Q: What does DFT (r2SCAN) give for europium-151 Mössbauer spectra of Eu₂Re₂O₇ [Ima2, orthorhombic]?
A: The mean isomer shift against EuF3 is -7.1 mm/s.